Computed values

rigid-ion Morse (force field) run on Ca2ZnO3 (Immm) finished: cell volume (12 atoms) = 146.2 Å³
GGA-PBE run on Cs2AgInCl6 double perovskite (Fm-3m) finished: volume of the conventional unit cell (40 atoms) = 1209 Å³